Simulation summary

compound, space group, functional, result
triclinic ZrGeSi2N4O2, "P1, triclinic", LDA, cell volume 134.0 Å³; number of formula units Z 1
PbTa2O6, P-31m, PBEsol, cell volume (Z = 1) 129.6 Å³; volume per atom 14.40 Å³
AgMgInSe3, Cm, r2SCAN, cell volume (12 atoms) 330.1 Å³
tetragonal Nb3HfCN3, "P4mm, tetragonal", r2SCAN, cell volume V (Z = 1) 88.87 Å³
monoclinic ZrTiS2Se2, "C2/m, monoclinic", rev-vdW-DF2, conventional cell volume (12 atoms) 261.0 Å³
tetragonal Li2CaTa2O7, "I4/mmm, tetragonal", HSE06, unit cell volume (Z = 2) 280.8 Å³; volume per atom 11.70 Å³
cubic ZrZn3, "Pm-3m, cubic", r2SCAN, cell volume (Z = 1) 65.79 Å³
thiourea (CH4N2S), "Pnma, orthorhombic", r2SCAN+D4, volume of the conventional unit cell 338.2 Å³; number of atoms in the cell 32
hexagonal SrSiTeO6, "P-6c2, hexagonal", MACE-MPA-0 (machine-learned potential), unit-cell volume 240.6 Å³; number of atoms in the cell 18
rhombohedral Sc3InN4, "R-3m, rhombohedral", PET-OMat-S+D3(BJ) (machine-learned potential), unit cell volume (hexagonal axes) 278.2 Å³; number of formula units Z 3
rock salt lead(II) telluride, -, PBE0, cell volume (Z = 4) 276.6 Å³; volume per atom 34.57 Å³
Sc5Te6Se2, C2/m, r2SCAN+rVV10, cell volume V (Z = 6) 2229 Å³